Calculated properties

## Ga2SSeTe (Pm)
r2SCAN+D3(BJ) results
unit cell volume (10 atoms): 245.5 Å³

## orthorhombic IrPtSi2 (Pmc2_1, #26)
vdW-DF-cx results
unit cell volume: 118.0 Å³
number of formula units Z: 2